Computed values

| crystal | symmetry | case | theory | remark | result |
|---|---|---|---|---|---|
| Ca3Al2N4 | C2/c | Al on N's site, site 8f at 0.12 0.32 0.02 | r²SCAN with HSE06 band edges | - | unpaired electrons (charge +4) 0.00; unpaired electrons (charge +2) 0.00; unpaired electrons (charge +1) 1; unpaired electrons (charge 0) 2; unpaired electrons (charge -1) 1; unpaired electrons (charge -2) 0.00 |
| tetragonal KInTe2(110) on a rhombohedral BaSiF6(11-20) substrate | - | - | r²SCAN+rVV10 | - | work of separation 0.32 J/m²; shortest distance across 2.61 Å; interface dipole -0.67 eV |
| I41md NbAs(101) on F-43m InAs(110) | - | - | r²SCAN+rVV10 | this method failed a lab check: work of separation | work of separation 1.72 J/m² |
| rhombohedral Mg3S3Se2Zn2 | R3m | uniaxial strain ε = -1.5% along [1-100] | r2SCAN | - | lowest optical phonon at the zone centre (negative if imaginary) 34.04 cm⁻¹ |
| cubic Ge4Na3Pd4 | I-43m | - | r2SCAN | - | density 5.85 g/cm³; energy above competing phases 20 meV/atom; cohesive energy 3.60 eV/atom; states at Fermi level 0.31 per eV per atom |
| orthorhombic AlInS5Sr2 | Cmc21 | - | r2SCAN | - | field gradient Vzz (In) 3.45 ×10²¹ V/m²; field gradient's asymmetry (In) 0.10; quadrupole coupling size (In) 64.4 MHz; highest NQR line (In) 10.7 MHz; field gradient Vzz (Al) -1.28 ×10²¹ V/m²; field gradient's asymmetry (Al) 0.79 |
| tetragonal AgCa4Rh | P4/mmm | - | r2SCAN | - | field gradient Vzz (Ca) -0.88 ×10²¹ V/m²; field gradient's asymmetry (Ca) 0.72; quadrupole coupling size (Ca) 0.868 MHz; highest NQR line (Ca) 0.176 MHz; field gradient Vzz (Rh) -0.65 ×10²¹ V/m²; field gradient's asymmetry (Rh) 0.00 |
| cubic Cu3Po4Ta | P-43m | - | r²SCAN+rVV10 | - | electron density of states mass 2.3 m_e; effective density of conduction states at 300 K 8.7e+19 per cm³; distance to the next conduction band 0.40 eV; hole mass 0.50 m_e; hole density of states mass 0.99 m_e; effective density of valence states at 300 K 2.5e+19 per cm³ |